DFT results

| Formula | Symmetry | System | Functional | Remark | Result |
|---|---|---|---|---|---|
| ScPd3 on 4H-SiC(0001) | - | - | r2SCAN with HSE06 band edges | this method failed its lab check | barrier height ΦBn 1.54 eV; barrier height ΦBp 1.59 eV |
| Al3Rh4Y | R-3m, rhombohedral | - | r2SCAN | - | width of the photon-energy range with hyperbolic dispersion 0.00 eV; mean imaginary dielectric constant ε₂ due to interband transitions at wavelengths of 800 to 2500 nm 28 |
| AuBaPuS3 | Cmcm, orthorhombic | - | r2SCAN | - | heat of formation -1.74 eV/atom |
| ordered ZnCl1.5Br0.5 | Pmm2, orthorhombic | - | LDA | - | heat of formation -1.25 eV/atom |
| MgO9Sr3Ta2 | P-3m1, trigonal | hole transport | HSE06 with spin–orbit coupling | - | Seebeck coefficient at room temperature and a carrier concentration of 1e+18 cm⁻³ 715 μV K⁻¹; Seebeck coefficient at room temperature and a carrier concentration of 1e+19 cm⁻³ 517 μV K⁻¹; Seebeck coefficient at room temperature and a carrier concentration of 1e+20 cm⁻³ 321 μV K⁻¹; Seebeck coefficient at room temperature and a carrier concentration of 1e+21 cm⁻³ 146 μV K⁻¹ |
| AgAuBa4O6 | Cmcm, orthorhombic | O_i center | r2SCAN with HSE06 band edges | further charges may be stable | unpaired electron count at charge 0 0.00; unpaired electron count at charge -1 1; unpaired electron count at charge -2 0.00 |
| CuNiSbSe3 | P2_12_12_1, orthorhombic | - | r2SCAN shifted to the HSE06 gap | - | refractive index n (λ → ∞) 4.11; ion-clamped dielectric constant 16.9; index of refraction n for 589 nm light 4.46; birefringence in the long-wavelength limit 0.414; birefringence Δn at 589 nm 0.837; direct absorption onset at α = 1 μm⁻¹ 1.33 eV |
| Ba2ScO4 | I4/mmm | - | r2SCAN | - | shear modulus G 45 GPa; Young modulus 117 GPa |